DFT results

When ordered Mg0.5Cd0.25Hg0.25Se (Cm, #8) is calculated with HSE06, the mean distance from Mg to its 4 nearest neighbours is 2.592 Å.
When Lu (0001) (P63/mmc) grown on ZrO2 (101) (P42/nmc) is calculated with r2SCAN+rVV10 (remark: this method failed a lab check: work of separation), the work of separation is 2.65 J/m².